Simulation summary

| compound | symmetry | method | remark | result |
|---|---|---|---|---|
| indium gallium arsenide (In3GaAs4) | Amm2, #38 | DFT-r2SCAN | - | conventional cell volume 455.8 Å³; number of formula units Z 2; volume per atom 28.49 Å³ |
| Li14Pt5B10C10 | R-3m, #166 | r2SCAN+D4 | - | conventional cell volume (hexagonal axes, Z = 3) 1062 Å³ |
| AmSe2Br2 | C2/m, #12 | r2SCAN+rVV10 | - | conventional cell volume 589.0 Å³; number of formula units Z 4 |
| Be2Sn2P2BiSb | P1, #1 | DFT-HSE06 | - | conventional cell volume (8 atoms) 191.3 Å³; volume per atom 23.92 Å³ |
| calcium zirconium silicide (CaZrSi2) | Amm2, #38 | MACE-MPA-0 (machine-learned potential) | - | conventional cell volume 159.2 Å³; number of atoms in the cell 8; volume per atom 19.89 Å³ |
| Ir2PdNiSi3Ge | Pm, #6 | DFT (LDA) | - | conventional cell volume 110.6 Å³; number of formula units Z 1 |
| barium lutetium oxide (BaLu2O4) | Pnma, #62 | r2SCAN+rVV10 | - | conventional cell volume (Z = 4) 410.5 Å³ |
| ScCu17Ag intermetallic | R3m, #160 | DFT-r2SCAN | - | conventional cell volume (hexagonal axes) 728.5 Å³; number of atoms in the cell 57 |
| BaHgP2O7 | P-1, #2 | DFT-r2SCAN | - | conventional cell volume (Z = 2) 307.1 Å³ |
| ZrAu2In intermetallic | Pmmm, #47 | vdW-DF3-opt1 | - | conventional cell volume (4 atoms) 78.16 Å³ |
| Li2N2S3O3 | C2, #5 | DFT (LDA) | - | conventional cell volume (Z = 2) 251.3 Å³; volume per atom 12.57 Å³ |
| Ta4VFe | C2/m | DFT-HSE06 | doubtful | conventional cell volume (Z = 2) 197.8 Å³; volume per atom 16.48 Å³ |
| calcium gallium oxide (Ca4Ga6O13) | I-43m, #217 | SevenNet-l3i5 (machine-learned potential) | - | conventional cell volume (46 atoms) 749.4 Å³ |
| MgZn2SeTe2 | Imm2, #44 | PET-OMat-S (machine-learned potential) | - | conventional cell volume 346.5 Å³; number of formula units Z 2 |
| Ag2H2PCl | Pm | PBE+D3(BJ) | - | conventional cell volume (6 atoms) 105.3 Å³ |
| PdInSn intermetallic | Cmmm, #65 | r2SCAN+SOC | - | conventional cell volume 259.1 Å³; number of atoms in the cell 12 |
| Nb3VCr2Co2 intermetallic | I4mm, #107 | DFT-r2SCAN | doubtful: a missing or small moment may come from starting with too little spin, or none | conventional cell volume (16 atoms) 220.1 Å³; volume per atom 13.76 Å³ |
| hafnium titanium nitride (HfTiN) | Pmn21, #31 | DFT-PBEsol | - | conventional cell volume 81.31 Å³; number of atoms in the cell 6 |
| Li2LaIn | Fm-3m | DFT-PBEsol | - | conventional cell volume 347.2 Å³; number of atoms in the cell 16 |
| Heusler TiFe2Sn | Fm-3m, #225 | PET-OMat-S (machine-learned potential) | - | conventional cell volume 220.8 Å³; number of formula units Z 4; volume per atom 13.80 Å³ |
| beryllium cadmium telluride (Be4CdTe5) | I-4m2, #119 | DFT (LDA) | - | conventional cell volume (Z = 2) 470.4 Å³ |
| cerium bromide (CeBr3) | P63/m, #176 | MS0 | - | conventional cell volume (8 atoms) 250.0 Å³ |
| calcium molybdenum nitride (CaMoN2) | Pmmn, #59 | PET-OMat-S (machine-learned potential) | - | conventional cell volume (Z = 2) 102.7 Å³ |
| Lu2Sc4SiS5 | Cm, #8 | DFT-r2SCAN | - | conventional cell volume 452.9 Å³; number of atoms in the cell 24; volume per atom 18.87 Å³ |